Simulation summary

formula	symmetry	theory	remark	result
sodium osmium oxide Na₂OsO₄	P-62m	HSE06 + SOC	The electrons are so heavy that they may hop rather than move in bands, which the calculation assumes	ratio of electrical conductivity to relaxation time at 900 K without doping 0.00046 ×10¹⁸ per Ω m s
CuAlOSe	P4/nmm	HSE06 + SOC	-	ratio of electrical conductivity to relaxation time at 300 K without doping 31 ×10¹⁸ per Ω m s; ratio of electrical conductivity to relaxation time at 600 K without doping 38 ×10¹⁸ per Ω m s; ratio of electrical conductivity to relaxation time at 900 K without doping 48 ×10¹⁸ per Ω m s
EuGe2-type SrGe₂	-	r2SCAN + SOC	The undoped crystal's own electrons and holes change the coefficient by 10 μV/K or more up to 10²⁰ per cm³ at 300 K, up to 10²⁰ at 600 K and up to 10²⁰ at 900 K, and the second set's often at heavier doping and lower temperature too. Those values, of which some even have their sign reversed, hang on the overlap, and on giving electrons and holes the same relaxation time. r2SCAN can close a real gap. HSE06 gives these bands no gap	ratio of electrical conductivity to relaxation time at 300 K without doping 51 ×10¹⁸ per Ω m s; ratio of electrical conductivity to relaxation time at 600 K without doping 55 ×10¹⁸ per Ω m s; ratio of electrical conductivity to relaxation time at 900 K without doping 60 ×10¹⁸ per Ω m s
thulium nickel antimonide TmNiSb	F-43m	DFT-HSE06	-	ratio of electrical conductivity to relaxation time at 300 K without doping 0.0023 ×10¹⁸ per Ω m s; ratio of electrical conductivity to relaxation time at 600 K without doping 0.29 ×10¹⁸ per Ω m s; ratio of electrical conductivity to relaxation time at 900 K without doping 1.8 ×10¹⁸ per Ω m s